Computed values

Na2CuHgF6 (space group P21/c)
functional: DFT-r2SCAN
nearest-neighbour Cu–F distance: 1.89 Å
nearest-neighbour Hg–F distance: 2.12 Å
nearest-neighbour Na–F distance: 2.27 Å

Cs$_2$RbPuCl$_6$ (space group No. 14)
functional: r²SCAN+U
nearest-neighbour Pu–Cl distance: 2.72 Å
nearest-neighbour Rb–Cl distance: 3.19 Å
nearest-neighbour Cs–Cl distance: 3.50 Å

NbCoGa (space group No. 189)
functional: DFT-r2SCAN
nearest-neighbour Co–Ga distance: 2.45 Å
nearest-neighbour Nb–Co distance: 2.64 Å

Rb4NaPu3O8 (space group C2/m, monoclinic)
functional: r²SCAN+U
nearest-neighbour Pu–O distance: 2.21 Å
nearest-neighbour Na–O distance: 2.52 Å
nearest-neighbour Rb–O distance: 2.81 Å

Ba8Pt4Sc3O18 (space group Pm-3m)
functional: DFT-r2SCAN
nearest-neighbour Pt–O distance: 2.00 Å
nearest-neighbour Sc–O distance: 2.09 Å
nearest-neighbour Ba–O distance: 2.77 Å

Tl3Cd2UTe6 (space group C2/m, monoclinic)
functional: r²SCAN+rVV10
nearest-neighbour Cd–Te distance: 3.02 Å
nearest-neighbour U–Te distance: 3.02 Å
nearest-neighbour Tl–Te distance: 3.35 Å

Gd(C2O4)Cl·3H2O (space group P21/c)
functional: r²SCAN+rVV10
nearest-neighbour H–O distance: 0.97 Å
nearest-neighbour C–O distance: 1.24 Å
nearest-neighbour H–Cl distance: 2.15 Å
nearest-neighbour Gd–O distance: 2.37 Å

ZrTi2Rh4As4 (space group Pm)
functional: DFT-r2SCAN
nearest-neighbour Rh–As distance: 2.39 Å
nearest-neighbour Ti–As distance: 2.54 Å
nearest-neighbour Zr–As distance: 2.77 Å

Ti4Cr2In3C3 (space group C2/c)
functional: DFT-r2SCAN
nearest-neighbour Cr–C distance: 2.07 Å
nearest-neighbour Ti–C distance: 2.10 Å
nearest-neighbour Cr–In distance: 2.96 Å

Cs2KNaH4 (space group P2/m)
functional: DFT-r2SCAN
nearest-neighbour Na–H distance: 2.62 Å
nearest-neighbour K–H distance: 2.79 Å
nearest-neighbour Cs–H distance: 3.02 Å

C$_{19}$H$_{11}$NO$_3$ (space group No. 2)
functional: r²SCAN+rVV10
nearest-neighbour H–O distance: 0.98 Å
nearest-neighbour C–H distance: 1.08 Å
nearest-neighbour C–O distance: 1.21 Å
NN C–C separation: 1.37 Å
nearest-neighbour C–N distance: 1.39 Å

AcSb (space group Fm-3m)
functional: r²SCAN+rVV10
nearest-neighbour Ac–Sb distance: 3.39 Å